DFT results

* triclinic C18H12N6NiS4 (P-1): DFT (LDA) computed band gap 0.92 eV
* GaTe0.364Se0.636 (P63/mmc), random alloy: DFT-HSE06 computed band gap 1.56 eV
* monoclinic SnHgAg2Te3S (Cm): G0W0 with spin-orbit coupling computed band gap 0.29 eV
* orthorhombic strontium palladium arsenide (Sr3Pd2As3) (Cmcm), (001)-oriented surface, film thickness 7.9 Å: MS1 computed band gap 0.00 eV
* perovskite lanthanum indium oxide: DFT-HSE06 computed band gap 4.39 eV
* SrCoSi (P4/nmm), (100) surface, 7.7 Å film: HSEsol computed band gap 0.00 eV
* high-temperature hexagonal barium aluminum oxide, strained +1.8% in shear between [1-100] and [0001]: DFT-HSE06 computed band gap 5.63 eV; vs measured: unstrained BaAl2O4 (P63): band gap = 5.8 eV (approximate)
* AgNiCoF6 (C2/c): r2SCAN+U computed band gap 0.47 eV
* MgSiAs0.733P1.267 (I-42d), random alloy: DFT-HSE06 computed band gap 1.87 eV
* rhombohedral AlInPSb (R3m), -1.2% (0001) biaxial strain: MVS computed band gap 0.49 eV
* double perovskite Ba2MgWO6 (Fm-3m): r2SCAN0 computed band gap 5.49 eV
* hexagonal thallium silver iodide (Tl3AgI5) (P-62c): DFT-HSE06 computed band gap 1.49 eV